We ran r2SCAN on a Pd contact to InGaAs2(110) and found that its interface energy is -1.35 J/m². When CaMgIn2 [Fm-3m, no. 225] (T = 300 K) is calculated with r2SCAN, the cubic forces at classical thermal displacements percent of harmonic is 22, the four phonon percent of heat carrying phonons scattering is 20 and the tunnelling percent of conductivity is 8.